DFT results

double perovskite Ba₂YSbO₆, tungsten on the antimony site (WSb) by HSE => charge-state transition level (1+/0) referenced to the VBM 3.73 eV, charge-state transition level (1+/0) under the CBM 1.99 eV, charge-state transition level (0/1−) referenced to the VBM 4.36 eV, charge-state transition level (0/1−) under the CBM 1.36 eV
Nb₅Pt (Cmmm) by rev-vdW-DF2 => theoretical bandgap 0.00 eV
MnSiO₃ (manganese metasilicate) (Pmma) by TASK (remark: not the ground state) => highest spin moment of any atom 4.602 Bohr magnetons
A15 V₃Au, under biaxial strain of -0.75% in the (111) plane by AM05 => density of states within about 0.2 eV of the Fermi energy 1.784 states/eV per atom
stannite copper cadmium germanium selenide, lithium on the cadmium site (LiCd), defect formation energy minimized over growth conditions by r²SCAN with HSE06 band edges => midgap formation energy 0.25 eV
PbSc₂Se₄ (Pnma) by r²SCAN+rVV10 => energy above the convex hull 5 meV atom⁻¹, cohesive energy per atom 4.79 eV per atom, D_calc 5.97 g/cc, SOC-corrected formation energy -1.561 eV per atom [measured: PbSc2Se4 (orthorhombic): density 5.9808 g/cm³ (calculated from X-ray cell)]
Zn₂Al₂S₅ (P2₁) by r²SCAN => volume 20.8 Å³/atom
Cr₇Pt (I4/mmm) by GGA-PBEsol (remark: doubtful) => magnetization M 0.30 μB/atom
Cu₂SiS₃ (Cmc2₁), (1 1 0) face, 16.3 Å slab by HISS => valence band maximum below the vacuum level 6.42 eV
PdAgAl2 (P4/mmm) by r²SCAN => average volume of palladium atoms by Bader partitioning 22.6 Å^3, average volume of silver atoms by Bader partitioning 21.2 Å^3, average volume of aluminum atoms by Bader partitioning 8.3 Å^3
Ba2B2O5 (P-1) by r²SCAN => CBM effective mass 0.57 m₀
Sc₂InN₃ (Pmmn), (0 1 0) face, 6.8 Å slab by HSEsol => theoretical minimum direct energy gap 2.546 eV